Computed values

Ba2 O6 Pb1 Ti1 (space group Fm3̄m) was studied in HSE06+BSE, where its 589 nm refractive index with excitonic contributions included equals 2.459.

Within HSE06+BSE, Y2PtZnO6 (space group R-3) is found to have a 589 nm refractive index with excitonic contributions included of 2.331.

Within HSE06+BSE, Ca3 S1 Se2 (space group P3̄m1) (pressure: 0.5 GPa) is found to have a 589 nm refractive index with excitonic contributions included of 2.486.

Br1 Cl1 H2 Li4 O2 (space group Pm) was studied in HSE06+BSE, where its 589 nm refractive index with excitonic contributions included equals 1.881.